First-principles data

## NiTeO4 [P21/c], evaluated at temperature T = 300 K
r2SCAN+U results
frequency below which phonons contribute 50% of κ_L in 100 nm grains: 114 cm-1
frequency below which phonons contribute 90% of κ_L in 100 nm grains: 229 cm-1

## HfIr5Al4 [P4/mmm], [001] axis strained uniaxially by +2.25%
r²SCAN results
mean lateral strain ε_lat: -0.664 %

## Pb2TiO(SeO3)2ClF [P21]
r²SCAN results
energy above the convex hull: 0.0 meV per atom
energy of cohesion: 4.40 eV/atom
mass per unit volume: 5.79 g/cc
ΔE_f with SOC: -1.676 eV/atom
experimental value: density = 5.867 g/cm³ (monoclinic, calculated from X-ray cell)

## (100) Sc2NiCuGa4 surface [Amm2], outermost layer Ga, subsurface Ga and ScNi
r²SCAN results
vacuum work function: 4.30 eV

## Zn2Si2P3Bi [C2]
r2SCAN+D3(BJ)+SOC results
remark: doubtful: it includes the strain energy of another functional's geometry
ΔH_f: -0.16 eV/atom

## Hf2NbCo2 [Immm]
r²SCAN results
N(E_F): 0.82 per eV per atom

## HfZrO4 [Pc], Mg on Hf's site next to Ti on Hf's site, an ordered alloy
PBE0 results
remark: the host may rearrange around Mg_Hf–Ti_Hf(+2); the host may rearrange around Mg_Hf–Ti_Hf(+1)
(+/2+) thermodynamic transition level above the valence band edge: 0.85 eV

## ZnAlNO [Pmc21]
r²SCAN results
unit cell dimension a: 3.146 angstrom
lattice parameter b: 5.514 angstrom
c lattice constant: 5.085 angstrom
mass per unit volume: 4.607 g/cc
⟨d_NN⟩: 1.863 angstrom